Rb3Cu2PdCl9 (space group P-3m1) by r2SCAN+U → formation energy relative to the convex hull 16 meV per atom, N(E_F) 0.16 per eV per atom, unenhanced Sommerfeld coefficient γ 5.7 mJ/(mol K²), mass per unit volume 3.82 g/cm^3
ZnTi4N3 (space group #194) by r2SCAN, harmonic, at constant volume → harmonic heat capacity C_V at 298 K (r2SCAN) 152.8 J/(mol K)
La3RhGa3Sn2 (space group #189) by r2SCAN meta-GGA → formation energy relative to the convex hull 86 meV per atom, atomization energy per atom 4.36 eV per atom, N(E_F) 0.42 per eV per atom, unenhanced Sommerfeld coefficient γ 8.82 mJ/(mol K²), mass per unit volume 7.18 g/cm^3, formation energy with SOC -0.780 eV per atom
Sb2AsP (space group R3m) by r2SCAN+rVV10 → formation energy relative to the convex hull 73 meV per atom, atomization energy per atom 2.98 eV per atom, N(E_F) 0.07 per eV per atom, unenhanced Sommerfeld coefficient γ 0.68 mJ/(mol K²), mass per unit volume 5.82 g/cm^3, formation energy with SOC 0.070 eV per atom
MgAu6Zn2 (space group #164) by r2SCAN meta-GGA → formation energy relative to the convex hull 59 meV per atom, atomization energy per atom 3.03 eV per atom, N(E_F) 0.26 per eV per atom, unenhanced Sommerfeld coefficient γ 5.49 mJ/(mol K²), mass per unit volume 14.77 g/cm^3, formation energy with SOC -0.234 eV per atom
Lu5Co4Ge10 (space group #127) by r2SCAN meta-GGA → formation energy relative to the convex hull 0.0 meV per atom, atomization energy per atom 4.76 eV per atom, N(E_F) 0.43 per eV per atom, unenhanced Sommerfeld coefficient γ 19.4 mJ/(mol K²), mass per unit volume 9.46 g/cm^3
Nb3V3Sb2 (space group #25) by r2SCAN meta-GGA → formation energy relative to the convex hull 68 meV per atom, atomization energy per atom 5.05 eV per atom, N(E_F) 0.37 per eV per atom, unenhanced Sommerfeld coefficient γ 7.04 mJ/(mol K²), mass per unit volume 8.37 g/cm^3, formation energy with SOC -0.251 eV per atom
Ti5W4Al (space group #123) by PBEsol+DMFT → γ 33.40 mJ/(mol K²)
Y2HfSi (space group #57) by PET-OMat, harmonic, on a structure that the potential relaxed and DFT didn't → edge ratio ν_high/ν_low of the lowest-lying vibrational band gap predicted by an ML potential (1 for a gapless spectrum) 1.3, E_ZP (ML potential) 26.4 meV per atom, vibrational contribution to the entropy at T = 298 K (ML potential) 151.6 J/(mol K)
Y2Pd2Zn15 (space group #166) by r2SCAN meta-GGA → formation energy relative to the convex hull 6 meV per atom, atomization energy per atom 2.40 eV per atom, N(E_F) 0.36 per eV per atom, unenhanced Sommerfeld coefficient γ 16.0 mJ/(mol K²), mass per unit volume 7.73 g/cm^3
Fe6Ge2Si (space group #189) by r2SCAN meta-GGA → formation energy relative to the convex hull 53 meV per atom, atomization energy per atom 4.57 eV per atom, N(E_F) 0.33 per eV per atom, unenhanced Sommerfeld coefficient γ 6.93 mJ/(mol K²), mass per unit volume 7.72 g/cm^3
Pd3S2 (space group #155) by PBEsol+DMFT → γ 4.870 mJ/(mol K²)
NbTi3CN3 (space group #156) by PBEsol+DMFT → γ 18.576 mJ/(mol K²)
La3Fe2Ge4 (space group C2/m), +2.4% shear strain between [100] and [010] by PBEsol+DMFT → γ 25.524 mJ/(mol K²)
κ-Zr9Mo4Co by r2SCAN meta-GGA → constant-volume heat capacity (Cv, 50 K) 104 J/(mol K), constant-volume heat capacity (Cv, 100 K) 237 J/(mol K), constant-volume heat capacity (Cv, 200 K) 315 J/(mol K), constant-volume heat capacity (Cv, 298 K) 333 J/(mol K), constant-volume heat capacity (Cv, 600 K) 344 J/(mol K), constant-volume heat capacity (Cv, 1000 K) 347 J/(mol K)
RuPt3, (110) film, approximately 10 Å thick, {100} in cubic notation, with gold replacing the outermost platinum by PBEsol+DMFT → γ 25.136 mJ/(mol K²)